Simulation summary

crystal & space group & theory & cell volume (Z = 4) [Å³] & volume per atom [Å³] \\
\hline
YbGaGe & P6$_{3}$/mmc & r2SCAN meta-GGA & 252.0 & 21.00 \\